Calculations on ordered NaBr0.75Cl0.25 in Pm-3m with SCAN (remark: doubtful: it includes the strain energy of another functional's geometry) yield an excess enthalpy over a mechanical mixture of Fm-3m NaBr and Fm-3m NaCl of 9.471 meV/atom.